Calculated properties

[r2SCAN] BaLaGa3O7 (space group Cmm2): single-crystal elastic constant C11 = 203 GPa, single-crystal elastic constant C12 = 73.8 GPa, single-crystal elastic constant C13 = 76.2 GPa, single-crystal elastic constant C22 = 169 GPa, single-crystal elastic constant C23 = 61.5 GPa, single-crystal elastic constant C33 = 163 GPa
[PBEsol] GaNbO4 (space group I-4), +2% uniaxial strain along [110], other dimensions held: lowest ω_opt(Γ) (< 0 if imaginary) = 79.04 cm⁻¹, one-third of the trace of the high-frequency dielectric tensor = 2.467, directionally averaged long-wavelength refractive index = 1.571, optical birefringence (extraordinary minus ordinary) = 0.010
[r2SCAN] Mn₂AgSe₄ (space group #10): formation energy from the elements = -0.58 eV atom⁻¹
[PBEsol] PtNi6Zn2 (space group C2/m), (100) surface, 11.3 Å film: magnetic moment = 0.28 μB per atom
[r2SCAN] Sn₂Ti₃O₈ (space group #55): calculated band gap = 1.82 eV
[rev-vdW-DF2] Ta3Pd (space group Cmmm) (remark: doubtful: it includes the strain energy of another functional's geometry): formation energy from the elements = -0.16 eV atom⁻¹
[r2SCAN] Ca2Ta2O7 (space group Fd-3m), neutral O vacancy, site 8a at 0.12 0.12 0.12, O-rich: unrelaxed formation energy E_f = 6.84 eV
[r²SCAN+rVV10] amorphous Ge8S83Te9 (remark: a learned potential made the glass): optical dielectric constant = 5.62, total static dielectric constant = 7.59